Q: What does r²SCAN+D4 give for the Bi₄Te₃Se₃(10-17) surface (R3m)?
A: The surface energy is 0.44 J/m2.

Task: estimate the r²SCAN+U result for the (31-1) surface of CoF3 (C2/c) (ending in 2 F over F).
Answer: surface energy 0.52 J/m2

Q: What does r²SCAN give for the YNb₂O₅N(010) surface (Pnma)?
A: The surface energy is 1.10 J/m2.

Q: What does RPBE give for the Bi₄As₃Te(10-1) surface (Pm)?
A: The surface energy is 0.12 J/m2.

Task: estimate the r²SCAN result for the (001) surface of Sr5Ga6O14 (P21/c) (ending in half a plane of Sr over Sr).
Answer: surface energy 1.08 J/m2

Task: estimate the r²SCAN+U result for the Sr₂SnVO₆(010) surface (P2₁/c) (terminated by O over O and Sr₂SnVO₂).
Answer: surface energy 1.25 J/m2

Q: What does r²SCAN give for the IrPd₂Sb₂Te(112) surface (Pnma)?
A: The surface energy is 0.75 J/m2.

Q: What does r²SCAN give for the (10-10) surface of AlZr4N3 (P63/mmc)?
A: The surface energy is 1.78 J/m2.

Q: What does r²SCAN give for the YAgSe₂(001) surface (Pnma)?
A: The surface energy is 0.49 J/m2.

Task: estimate the HSE06 result for the HfPdCuSi₂(100) surface (I-4m2) (5.6 Å thick) (remark: doubtful: it includes the strain energy of another functional's geometry).
Answer: surface energy 2.03 J/m2

Q: What does r²SCAN give for the (100) surface of C15 ZrCo2 (Fd-3m) (ending in half a plane of Zr over 2 Co)?
A: The surface energy is 2.35 J/m2.

Q: What does HISS+SOC give for the Au₂Zn₂In(100) surface (P4/mbm) (3.9 Å thick) (remark: doubtful: it includes the strain energy of another functional's geometry)?
A: The surface energy is 0.92 J/m2.

Task: estimate the r²SCAN result for the Pu2C3-type yttrium sesquicarbide(110) surface.
Answer: surface energy 1.10 J/m2

Q: What does r²SCAN give for the SrBe₂P₂(102) surface (I4/mmm)?
A: The surface energy is 0.64 J/m2.

Task: estimate the r²SCAN result for the Y₃Tl(0001) surface (P6₃/mmc).
Answer: surface energy 0.96 J/m2

Task: estimate the r²SCAN result for the rubidium hexafluorosilicate(110) surface (Fm-3m) (terminated by 2 F over Rb₂SiF₂).
Answer: surface energy 0.21 J/m2

Task: estimate the HSE06 result for the Ti₂Ru₃Ga(10-10) surface (P-3m1) (11.1 Å thick) (remark: doubtful: it includes the strain energy of another functional's geometry).
Answer: surface energy 2.82 J/m2

Task: estimate the r²SCAN result for the pyrochlore lutetium hafnate(211) surface.
Answer: surface energy 1.73 J/m2

Q: What does r²SCAN give for the (111) surface of Y2Ga7 (C2/m)?
A: The surface energy is 0.85 J/m2.

Q: What does r²SCAN+U give for the (110) surface of MnTe2O5 (P42/nbc)?
A: The surface energy is 0.55 J/m2.

Task: estimate the r²SCAN result for the CuIrO₄(010) surface (Cmmm) (terminated by O over CuIrO₂).
Answer: surface energy 0.62 J/m2

Task: estimate the r²SCAN+rVV10 result for the K₂Pt₂Sn(110) surface (C2/c).
Answer: surface energy 0.66 J/m2

Q: What does r²SCAN give for the (100) surface of YGeBO5 (C2/c)?
A: The surface energy is 0.65 J/m2.

Task: estimate the r²SCAN result for the (112) surface of SrCu2(BO3)2 (I4/mcm) (ending in O (out of 3 O) over B, 2 O, Cu, 2 O (out of 3 O) and Sr2Cu2B2O2).
Answer: surface energy 0.73 J/m2

Task: estimate the r²SCAN result for the scandium polonide(10-17) surface (R-3m).
Answer: surface energy 0.59 J/m2

Q: What does r²SCAN give for the (01-15) surface of Pt5In3 (R3m)?
A: The surface energy is 1.23 J/m2.

Task: estimate the r²SCAN+rVV10 result for the Sc₅Bi₃(10-12) surface (P6₃/mcm).
Answer: surface energy 0.97 J/m2

Q: What does r²SCAN+rVV10 give for the (120) surface of Ba3MgTl (Pmc21)?
A: The surface energy is 0.46 J/m2.

Task: estimate the r²SCAN result for the (001) surface of Al5O6(BO3) (Cmc21) (remark: may be polar).
Answer: surface energy 1.35 J/m2

Q: What does r²SCAN give for the Cd₃NiCr₈S₁₆(130) surface (Cc) (remark: may be polar)?
A: The surface energy is 0.93 J/m2.

Q: What does r²SCAN give for the BaLu₂Se₄(001) surface (Pnma)?
A: The surface energy is 0.65 J/m2.

Q: What does r²SCAN give for the Mn₃Fe(010) surface (Immm)?
A: The surface energy is 2.08 J/m2.